{"compound": "MgPtO3", "space_group": "R-3", "method": "vdW-DF-cx", "enthalpy of formation [eV atom⁻¹]": -1.49}